Calculated properties

Crystal & Space group & Functional & Remark & Result \\
\hline
tetragonal CaCr$_{2}$In$_{4}$ & I4/mmm & r²SCAN+rVV10 & not the ground state & conventional cell volume (14 atoms) 308.4 Å³ \\
Ba3RaF8 & Pm-3m & GGA-PBEsol & - & unit cell volume (12 atoms) 236.7 Å³; volume per atom 19.73 Å³ \\
B1 hafnium mononitride & - & LDA & - & unit cell volume 89.22 Å³; number of atoms in the cell 8 \\
triclinic SnGe$_{2}$Si$_{2}$ & P1 & r²SCAN & - & conventional cell volume 476.0 Å³; number of formula units Z 4 \\
SbTe2 & C2/m & HSE12s & - & unit cell volume 387.9 Å³; number of atoms in the cell 12 \\
rhombohedral InSb$_{2}$Te & R$\bar{3}$m & GGA-PBE & - & cell volume (hexagonal axes, 12 atoms) 361.8 Å³ \\
triclinic MgTaV$_{2}$O$_{6}$ & P1 & r²SCAN+U & - & unit cell volume 107.3 Å³; number of formula units Z 1 \\
monoclinic Rb$_{12}$GaGe$_{4}$VS$_{18}$ & Cm & r²SCAN+rVV10 & - & volume of the conventional unit cell (72 atoms) 2151 Å³ \\
InGa3O6 & R-3 & r²SCAN & - & unit cell volume (hexagonal axes) 625.2 Å³; number of atoms in the cell 60 \\
cubic YMnFe$_{4}$ & F$\bar{4}$3m & r²SCAN & - & conventional cell volume 359.0 Å³; number of atoms in the cell 24; volume per atom 14.96 Å³ \\
tetragonal Ba$_{2}$IrRhNb$_{2}$F$_{2}$ & P$\bar{4}$m2 & PET-MAD-S 1.6 (machine-learned potential) & - & unit-cell volume (Z = 1) 196.3 Å³; volume per atom 24.54 Å³ \\
trigonal Ba$_{3}$Hf$_{2}$ZrO$_{9}$ & P$\bar{3}$m1 & HSE06 & - & unit cell volume (Z = 1) 219.2 Å³; volume per atom 14.61 Å³ \\